DFT-r2SCAN gives Ti₂Ni₂Cu [P4/mbm, No. 127] a worst-axis ρ0λ of 14.8 ×10⁻¹⁶ Ω m².